tungsten disulfide (WS2) in No. 187 by r2SCAN+rVV10 => electric field gradient Vzz at W -17.4 ×10²¹ V/m², ηQ(W) 0.00, electric field gradient Vzz at S -4.83 ×10²¹ V/m², ηQ(S) 0.00, unsigned quadrupole coupling constant (QCC) of S 8.10 MHz, S NQR frequency ν_NQR (highest line) 4.05 MHz
NH4TiOF3 in Pma2 by r2SCAN+rVV10 => electric field gradient Vzz at N -0.86 ×10²¹ V/m², ηQ(N) 0.32, unsigned quadrupole coupling constant (QCC) of N 0.425 MHz, N NQR frequency ν_NQR (highest line) 0.353 MHz, electric field gradient Vzz at Ti -9.07 ×10²¹ V/m², ηQ(Ti) 0.94
Mn4 Sn1 Ti5 in No. 123 by r²SCAN => plasma frequency 3.84 eV, square root of the mean-square Fermi velocity 3.05 ×10⁵ m/s, interconnect figure of merit ρλ 11.4 ×10⁻¹⁶ Ω m², plasma frequency along the direction where it is lowest 1.80 eV, maximum plasma energy ħω_p 4.52 eV, ρλ product along the best axis 8.32 ×10⁻¹⁶ Ω m²
orthorhombic silicon diarsenide, phosphorus-for-arsenic substitution, Wyckoff position 4g (0.17, 0.29, 0), chemical potential limit giving the lowest defect formation energy by r2SCAN+rVV10 with HSE06 band edges => formation energy at the VBM for charge state 0 -0.05 eV
dicalcium plumbide (Ca2Pb) in No. 62, carbon-for-lead substitution, Δμ at the growth limit of lowest defect ΔHf by r2SCAN with HSE06 band edges => defect formation energy E^f for a mid-gap Fermi level 2.03 eV
H6 S1 Si2 in No. 60 by r2SCAN+rVV10 => splitting of the top two valence bands 0.00 eV
Al2 Ca1 I8 in No. 12 by r2SCAN+rVV10 => atomic volume 41.8 Å³ per atom
Y4As3Te in P63/mmc, neutral As vacancy (site 2 of 2), 48-atom cell by r²SCAN => average outward relaxation of the first-neighbor shell around the defect 0.046 Å, maximum host-atom displacement Δr_max 0.071 Å
Ag8BrCl in Amm2, (001) surface by r²SCAN => surface energy σ 0.04 J m-2
Cu2 Ge1 Si1 Y1 in No. 107 by r²SCAN => imaginary part of the interband dielectric function at 0.5 eV 23, imaginary part of the interband dielectric function at 0.75 eV 22, imaginary part of the interband dielectric function at 1 eV 22, imaginary part of the interband dielectric function at 1.25 eV 23, imaginary part of the interband dielectric function at 1.5 eV 24, imaginary part of the interband dielectric function at 2 eV 17
Co1 Cu2 O7 Sr2 Y1 in No. 69 by r2SCAN+U => E_hull 12 meV atom⁻¹, volumetric mass density 5.55 g/cm^3
Cu2 K2 S4 Th1 in No. 12, conduction electrons by HSE06 with spin–orbit coupling => (PF/τ)_max (300 K) 8.0 ×10¹⁰ W/(m K² s), (PF/τ)_max (600 K) 15 ×10¹⁰ W/(m K² s), (PF/τ)_max (900 K) 22 ×10¹⁰ W/(m K² s)
PdGe12Si16P3 in P1 by r²SCAN => Fermi-level DOS projected onto Pd 4d orbitals (per eV per Pd atom) 0.41, Fermi-level DOS projected onto Ge 4s orbitals (per eV per Ge atom) 0.028, Fermi-level DOS projected onto Ge 4p orbitals (per eV per Ge atom) 0.076, Fermi-level DOS projected onto Si 3p orbitals (per eV per Si atom) 0.091, Fermi-level DOS projected onto P 3p orbitals (per eV per P atom) 0.053
Fe1 O12 P4 in No. 62 by r2SCAN+U shifted to the HSE06 gap => long-wavelength index of refraction 1.67, ε∞ 2.80, refractive index at a wavelength of 589 nm 1.72, birefringence in the long-wavelength limit 0.175, birefringence at 589 nm 0.241, photon energy hν at the 1 per micron onset of direct absorption 2.87 eV
C1 Cu2 Y6 in No. 14 by r²SCAN => enthalpy of formation -0.23 eV/atom
As1 In1 S3 in No. 62, germanium-for-arsenic substitution, Δμ at the growth limit of lowest defect ΔHf by r2SCAN+rVV10 with HSE06 band edges (remark: further charges may be stable) => formation energy at the VBM for charge state +1 0.20 eV, formation energy at the VBM for charge state 0 0.97 eV, formation energy at the VBM for charge state -1 1.67 eV
P63/mmc Ti(0001) on R-3 MnTiO3(0001) by r2SCAN+rVV10 with HSE06 band edges (remark: this method failed a lab check: a barrier's change between two metals on one substrate) => Schottky barrier Φn 0.652 eV, Schottky barrier Φp 2.70 eV
Co1 Fe4 Ni1 Pd2 in No. 139 by HSE06 => largest local spin magnetic moment μ_spin 3.272 Bohr magnetons
Co5 Cr1 Ir6 in No. 71 by r²SCAN => magnetization M 0.89 μ_B/atom
Ba2 Ga4 Ge3 Pd1 in No. 115 by r²SCAN => Ga 4p orbital occupancy per atom 2.1, occupied Ga 4p band center relative to the Fermi level -3.80 eV, Ge 4s orbital occupancy per atom 1.4, occupied Ge 4s band center relative to the Fermi level -8.65 eV, Ge 4p orbital occupancy per atom 3.0, occupied Ge 4p band center relative to the Fermi level -3.44 eV
Hf1 In1 Zr1 in No. 129 by optB88-vdW => atomic volume 23.1 Å³ per atom
Ga4 Sc1 V2 in No. 139, neutral gallium vacancy, 28-atom host supercell, chemical potentials taken from the elemental phases by r2SCAN+D3(BJ)-ATM => defect formation enthalpy ΔHf 2.58 eV
Ag4 Al3 Ca2 in No. 64 by r²SCAN => imaginary part of the interband dielectric function at 0.5 eV 113, imaginary part of the interband dielectric function at 0.75 eV 70, imaginary part of the interband dielectric function at 1 eV 48, imaginary part of the interband dielectric function at 1.25 eV 33, imaginary part of the interband dielectric function at 1.5 eV 24, imaginary part of the interband dielectric function at 2 eV 13
Au1 Ge1 Y1 Zn2 in No. 107 by HISS => calculated energy band gap 0.00 eV
anti-ReO3 copper nitride, iridium-for-copper substitution, substitution level 1/24 by HSE06 (remark: doubtful: it includes the strain energy of another functional's geometry) => substitutional energy 2.19 eV
MAX-phase Zr2InN(0001)/trigonal Te(10-10) contact by r2SCAN+rVV10 with HSE06 band edges (remark: this method failed a lab check: a barrier's change between two metals on one substrate) => Schottky barrier Φn 0.32 eV, Schottky barrier Φp 0.09 eV
Mg4 O1 P2 in No. 139 by r²SCAN => calculated energy band gap 1.98 eV
melt-quenched amorphous Ge26Te34Se40 by r2SCAN with HSE06's shift (remark: a learned potential made the glass; this method failed a lab check: Tauc gap, between like materials) => calculated Tauc band gap 1.019 eV
B12 Ce2 Co1 Mn3 in No. 25 by r²SCAN => bulk modulus K 214 GPa
Ag1 Pt2 Si4 in No. 166 by r²SCAN => hyperbolic window width 0.00 eV, mean imaginary part of the interband dielectric function from 800 to 2500 nm 24
H4 Hg1 O6 Te1 in No. 33 by r2SCAN+rVV10 => Pugh's ductility index (B/G) 2.13, longitudinal sound velocity vL 3.80 km/s, shear sound velocity 2.04 km/s, average elastic wave velocity vm 2.28 km/s, ΘD 310 K, minimum lattice contribution to the thermal conductivity 0.91 W m⁻¹ K⁻¹
Be4 Po1 Te3 in No. 121, hydrogen in an interstitial position by the study of a defect (r2SCAN, against HSE06's band edges) => E_f(defect) at EF = (EV + EC)/2 for the most favorable chemical potentials 1.66 eV